Simulation summary

Crystal	Theory	Remark	Result
amorphous 18.3La<sub>2</sub>O<sub>3</sub>–81.7TeO<sub>2</sub> (mol%)	r²SCAN+rVV10	a learned potential made the glass	isochoric specific heat capacity from harmonic phonons at 500 K 0.402 kJ/(kg K); isochoric specific heat capacity from harmonic phonons at 600 K 0.413 kJ/(kg K)
amorphous Fe87P13	r2SCAN	a learned potential made the glass	isochoric specific heat capacity from harmonic phonons at 100 K 0.246 kJ/(kg K); isochoric specific heat capacity from harmonic phonons at 150 K 0.338 kJ/(kg K); isochoric specific heat capacity from harmonic phonons at 200 K 0.387 kJ/(kg K); isochoric specific heat capacity from harmonic phonons at 250 K 0.415 kJ/(kg K); isochoric specific heat capacity from harmonic phonons at 300 K 0.432 kJ/(kg K); isochoric specific heat capacity from harmonic phonons at 400 K 0.450 kJ/(kg K)
amorphous Ge<sub>44</sub>Sb<sub>21</sub>S<sub>23</sub>Se<sub>12</sub>	r²SCAN+rVV10	a learned potential made the glass	isochoric specific heat capacity from harmonic phonons at 100 K 0.219 kJ/(kg K); isochoric specific heat capacity from harmonic phonons at 150 K 0.268 kJ/(kg K); isochoric specific heat capacity from harmonic phonons at 200 K 0.293 kJ/(kg K); isochoric specific heat capacity from harmonic phonons at 250 K 0.306 kJ/(kg K); isochoric specific heat capacity from harmonic phonons at 300 K 0.314 kJ/(kg K); isochoric specific heat capacity from harmonic phonons at 400 K 0.323 kJ/(kg K)
amorphous 70.9Ga<sub>2</sub>O<sub>3</sub>–29.1ZrO<sub>2</sub> (mol%)	r²SCAN+rVV10	a learned potential made the glass	isochoric specific heat capacity from harmonic phonons at 500 K 0.578 kJ/(kg K); isochoric specific heat capacity from harmonic phonons at 600 K 0.599 kJ/(kg K)
amorphous Co79Y21	r2SCAN	a learned potential made the glass	isochoric specific heat capacity from harmonic phonons at 500 K 0.374 kJ/(kg K); isochoric specific heat capacity from harmonic phonons at 600 K 0.376 kJ/(kg K)
amorphous 69.3SiO<sub>2</sub>–11.7B<sub>2</sub>O<sub>3</sub>–19ZrO<sub>2</sub> (mol%)	r²SCAN+rVV10	a learned potential made the glass	isochoric specific heat capacity from harmonic phonons at 100 K 0.249 kJ/(kg K); isochoric specific heat capacity from harmonic phonons at 150 K 0.382 kJ/(kg K); isochoric specific heat capacity from harmonic phonons at 200 K 0.493 kJ/(kg K); isochoric specific heat capacity from harmonic phonons at 250 K 0.586 kJ/(kg K); isochoric specific heat capacity from harmonic phonons at 300 K 0.664 kJ/(kg K); isochoric specific heat capacity from harmonic phonons at 400 K 0.783 kJ/(kg K)
amorphous Zr<sub>30</sub>Cu<sub>20</sub>Ni<sub>20</sub>Nb<sub>15</sub>Ti<sub>15</sub>	r2SCAN	a learned potential made the glass	isochoric specific heat capacity from harmonic phonons at 500 K 0.335 kJ/(kg K); isochoric specific heat capacity from harmonic phonons at 600 K 0.337 kJ/(kg K)
amorphous Fe<sub>74</sub>B<sub>13</sub>Co<sub>7</sub>Nb<sub>6</sub>	r2SCAN	a learned potential made the glass	isochoric specific heat capacity from harmonic phonons at 500 K 0.453 kJ/(kg K); isochoric specific heat capacity from harmonic phonons at 600 K 0.460 kJ/(kg K)